{"formula": "BaCa6O(PO4)4", "sg": "R-3m", "xc": "DFT (r2SCAN)", "unit cell volume (hexagonal axes) [Å³]": 1092, "number of atoms in the cell": 84}